Simulation summary

r2SCAN+rVV10 run on Ba2La2Sb2O in I4/mmm finished: unit cell volume (Z = 2) = 452.1 Å³
r2SCAN run on Fe5Rh3 in Im-3m finished: cell volume V = 208.4 Å³, number of atoms in the cell = 16
HSE06+D3(BJ) run on As1 S2 Te1 in P1 finished: unit-cell volume = 207.4 Å³, number of atoms in the cell = 8
r2SCAN run on silver sulphide in Cmcm finished: unit cell volume = 244.4 Å³, number of formula units Z = 4